{"formula": "ordered Cd₀.₂Mg₀.₆Zn₀.₂S₀.₄Te₀.₆", "sg": "Cm", "xc": "LDA", "V/N [A^3/atom]": 27.1}
{"formula": "Mn₃RhAs₄", "sg": "P2/m", "xc": "r2SCAN", "As 4p orbital occupancy per atom": 3.8, "EF-referenced center of mass of the occupied As 4p partial DOS [eV]": -3.79}